Formula; Space group; Functional; Net magnetic moment [μB per atom]
Cs2Zn3RhF12; R-3m, no. 166; r2SCAN; 0.05
Cu6AlGaPtO8; F-43m, no. 216; PBEsol; 0.29
Ni2WSe4; I-42m, no. 121; r2SCAN+rVV10; 0.00
AgBSe2; I-42d, no. 122; HSE06+D3; 0.00